Computed values

NbSe5 in Cmcm
functional: rev-vdW-DF2
cell volume V (Z = 4): 595.2 Å³

barium hafnium indium silicide BaHfInSi2 in Cmmm, no. 65
functional: PET-OMAD-S (machine-learned potential)
conventional cell volume: 467.7 Å³
number of formula units Z: 4

intermetallic NbAuAl2 in P4/mmm, no. 123
functional: rMS-RPBEl
volume of the unit cell (Z = 1): 64.51 Å³

magnesium chromium chloride MgCrCl6 in R-3, no. 148
functional: DFT-HSE06
volume of the unit cell (hexagonal axes, 24 atoms): 528.0 Å³

LuN in Fm-3m
functional: DFT-PBE
unit cell volume: 107.7 Å³
number of formula units Z: 4

full-Heusler Ga2IrLi
functional: DFT-r2SCAN
cell volume (16 atoms): 219.0 Å³

delafossite ScCuO2 in R-3m, no. 166
functional: DFT-PBEsol
unit cell volume (hexagonal axes): 150.5 Å³
number of formula units Z: 3

Ta2WS5Te in P3m1, no. 156
functional: r2SCAN+D3(BJ)
cell volume V: 178.9 Å³
number of formula units Z: 1

tin oxide SnO2 in C2/c, no. 15
functional: DFT-PBEsol
cell volume (24 atoms): 385.7 Å³

intermetallic Zr2Mn3Ni in P63/mmc, no. 194
functional: DFT-r2SCAN
unit cell volume (12 atoms): 193.6 Å³

Sn4GeTe5 in I4, no. 79
functional: SevenNet-l3i5 (machine-learned potential)
volume of the unit cell (20 atoms): 643.7 Å³

titanium tantalum nitride Ti3Ta2N6 in I-4m2, no. 119
functional: DFT-PBEsol
volume of the conventional unit cell: 215.4 Å³
number of atoms in the cell: 22
volume per atom: 9.790 Å³